TiNBr (R-3m) (+1.5% biaxial strain in the (0001) plane, other dimensions held) was studied in DFT (LDA), where its directionally averaged hole effective mass (harmonic mean) equals 1.171 m_e, its strain energy Es equals 5.599 meV per atom and its half-trace of the in-plane stress tensor (compression negative) equals 3.665 GPa. ordered InBr0.5Cl0.5 (P4/mmm) (superlattice, 1/1 stacking) was studied in DFT-r2SCAN, where its directionally averaged hole effective mass (harmonic mean) equals 0.246 m_e. Within DFT-r2SCAN, Ca2Ti2SnO8 (C2/m) (uniaxial strain ∥ [001]: +3%, transverse dimensions constant) (remark: doubtful) is found to have a directionally averaged hole effective mass (harmonic mean) of 2.633 m_e. Within SCAN, Rb2SeBr6 (Fm-3m) (in the unit cell of Rb2SeCl6) (remark: doubtful) is found to have a directionally averaged hole effective mass (harmonic mean) of 0.816 m_e. WMo3S2Te6 (Imm2) was studied in MS2 (remark: doubtful), where its directionally averaged hole effective mass (harmonic mean) equals 0.749 m_e. K2CdFCl3 (Immm) was studied in r²SCAN+D3(BJ), where its directionally averaged hole effective mass (harmonic mean) equals 0.939 m_e and its ω_max(Γ) of the simulation cell equals 438.0 cm⁻¹. Within BEEF-vdW, SnSeO5 (C2/c) (remark: doubtful) is found to have a directionally averaged hole effective mass (harmonic mean) of 3.157 m_e. In2SeS (P-6m2) (+2% biaxial strain in the (0001) plane) was studied in r²SCAN+D3(BJ), where its directionally averaged hole effective mass (harmonic mean) equals 0.214 m_e, its strain energy Es equals 6.073 meV per atom and its half-trace of the in-plane stress tensor (compression negative) equals 1.692 GPa.